[r²SCAN] In3AgAu3Sb2 (space group C2221): conventional cell volume = 864.7 Å³, number of atoms in the cell = 36
[r²SCAN] Ca2LaO4F3 (space group Cmcm): conventional cell volume (Z = 4) = 535.2 Å³, volume per atom = 13.38 Å³
[PBEsol0] HgPb5Se3Te3 (space group P3m1): conventional cell volume = 355.3 Å³, number of formula units Z = 1
[PBEsol] Ga2YN3 (space group Cmc21): conventional cell volume (Z = 4) = 314.2 Å³
[PET-OMAD-S (machine-learned potential)] AlNaI4 (space group I-4) (remark: doubtful: it relaxed to a cell whose proportions differ from the given one's by over 8%): conventional cell volume (12 atoms) = 543.3 Å³, volume per atom = 45.28 Å³
[r²SCAN] Mn4YGe6 (space group I-42m): conventional cell volume (22 atoms) = 367.2 Å³
[r²SCAN] Ti4Ge2N7 (space group R3m): conventional cell volume (hexagonal axes) = 442.3 Å³, number of atoms in the cell = 39
[r2SCAN+U] Os2NiO6 (space group P42/mnm): conventional cell volume (Z = 2) = 192.4 Å³
[r²SCAN] Sn2Pb2MgTe5 (space group R3m): conventional cell volume (hexagonal axes) = 966.3 Å³, number of formula units Z = 3
[r2SCAN+rVV10] C18H36B20Cu2 (space group P-1): conventional cell volume = 677.9 Å³, number of atoms in the cell = 76
[Stillinger-Weber (force field)] ZnCdSSe (space group R3m): conventional cell volume (hexagonal axes) = 283.2 Å³, number of atoms in the cell = 12
[r2SCAN+rVV10] C4H6N6O (space group Cc): conventional cell volume = 617.4 Å³, number of formula units Z = 4
[WC] Co3Tc (space group Pm-3m): conventional cell volume (Z = 1) = 43.89 Å³, volume per atom = 10.97 Å³
[LDA] Mg2SnCdS4 (space group C2/m): conventional cell volume (Z = 2) = 309.8 Å³
[SevenNet-0 (machine-learned potential)] CdCu2O4 (space group R3m): conventional cell volume (hexagonal axes, 42 atoms) = 497.1 Å³, volume per atom = 11.84 Å³
[PBE] L12 MgAg3: conventional cell volume (4 atoms) = 72.05 Å³